| compound | space group | system | method | remark | result |
|---|---|---|---|---|---|
| Sc6PS4 | Cmcm | - | r²SCAN | - | ε_1 at 633 nm -5.2; imaginary relative permittivity (2nk) at 633 nm 10 |
| monoclinic K3NaAu2Bi2 | Pm | - | PBEsol | - | compression modulus 19 GPa |
| monoclinic LiAl(NH2)4 | P2_1/c | O_N center, site 4e at 0.31 0.24 0.02, in equilibrium with the phases into which the crystal would decompose | r2SCAN+rVV10 with HSE06 band edges | further charges may be stable | E_f(q = +1, E_F = E_VBM) -1.65 eV; E_f(q = -1, E_F = E_VBM) 5.85 eV |
| orthorhombic RaErAgTe3 | Cmcm | - | r2SCAN+rVV10 | - | a-axis hole effective mass 0.24 mₑ; hole effective mass along the c axis 0.65 mₑ; m*_h,b 0.87 mₑ |
| tetragonal Ca5In | P4/mmm | - | r²SCAN | - | unscreened intraband plasma energy 3.52 eV; lowest principal unscreened plasma frequency 3.35 eV; energy of the lowest plasmon mode 9.24 eV; plasmonic figure of merit −ε′/ε″ at 633 nm 1.9; total solar absorptance of an opaque surface 27 %; luminous transmittance of a 10 nm thick film 62 % |
| tetragonal NbVO4 | I4_1md | Nb 3d XPS peak, reference: niobium, in space group 229 | r²SCAN | - | initial-state CLS 2.99 eV |
| chalcopyrite MgSiN2 | I-42d | holes | HSE06+SOC | - | thermopower S with 1e+18 carriers/cm³ at 600 K 809 μV K⁻¹; thermopower S with 1e+19 carriers/cm³ at 600 K 611 μV K⁻¹; thermopower S with 1e+20 carriers/cm³ at 600 K 414 μV K⁻¹; thermopower S with 1e+21 carriers/cm³ at 600 K 228 μV K⁻¹ |
| hexagonal MgCrB4 | P6/mmm | - | r²SCAN | - | Mg-site V_zz -0.14 ×10²¹ V/m²; (V_xx − V_yy)/V_zz at the Mg site 0.42; Mg NQCC (absolute value) 0.691 MHz; maximum magnesium nuclear quadrupole resonance (NQR) frequency 0.201 MHz; Cr-site V_zz -2.03 ×10²¹ V/m²; (V_xx − V_yy)/V_zz at the Cr site 0.35 |